formula & space group & system & theory & result \\
\hline
La$_{2}$Mg$_{4}$NiIr & Amm2 & - & r²SCAN & energy above hull (E$_{hull}$) 1 meV per atom; cohesive energy E$_{c}$ 3.66 eV/atom; Fermi-level density of states 0.63 per eV per atom; γ$_{bare}$ 11.76 mJ/(mol K²); mass density 5.74 g/cm^3; formation energy E$_{f}$ calculated with spin–orbit coupling (SOC) -0.347 eV/atom \\
Y$_{3}$AuZn$_{2}$ & P4/mmm & - & r²SCAN & energy above hull (E$_{hull}$) 11 meV per atom; cohesive energy E$_{c}$ 3.69 eV/atom; Fermi-level density of states 0.71 per eV per atom; γ$_{bare}$ 10.02 mJ/(mol K²); mass density 7.23 g/cm^3; formation energy E$_{f}$ calculated with spin–orbit coupling (SOC) -0.580 eV/atom \\
Ti$_{4}$ZnCoN$_{2}$ & Amm2 & - & PBEsol+DMFT & electronic specific-heat coefficient γ 16.848 mJ/(mol K²) \\
PtSn$_{2}$ IMC & - & - & r²SCAN & ΔV/V on formation from the elements -3.36 %; formation energy -151.17 kJ/mol; signed distance to the convex hull of competing phases (negative if stable) -6.78 kJ/mol \\
CuAlHfS$_{4}$ & Imma & - & r²SCAN & Cv (T = 50 K) 37.1 J/(mol K); Cv (T = 100 K) 86.1 J/(mol K); Cv (T = 200 K) 138.6 J/(mol K); Cv (T = 298 K) 156.1 J/(mol K); Cv (T = 600 K) 169.4 J/(mol K); Cv (T = 1000 K) 172.9 J/(mol K) \\
Hf2ZrPd3 & Cmmm & - & r²SCAN & energy above hull (E$_{hull}$) 81 meV per atom; cohesive energy E$_{c}$ 5.72 eV/atom; Fermi-level density of states 0.88 per eV per atom; γ$_{bare}$ 12.42 mJ/(mol K²); mass density 11.58 g/cm^3; formation energy E$_{f}$ calculated with spin–orbit coupling (SOC) -0.604 eV/atom \\
ZnNi$_{5}$ & Cmmm & [100] axis strained uniaxially by +1.5% & PBEsol+DMFT & electronic specific-heat coefficient γ 65.46 mJ/(mol K²) \\
Ca$_{2}$AgAl$_{3}$ & P6$_{3}$/mmc & - & r²SCAN & energy above hull (E$_{hull}$) 0.0 meV per atom; cohesive energy E$_{c}$ 3.34 eV/atom; Fermi-level density of states 0.29 per eV per atom; γ$_{bare}$ 4.08 mJ/(mol K²); mass density 3.54 g/cm^3 \\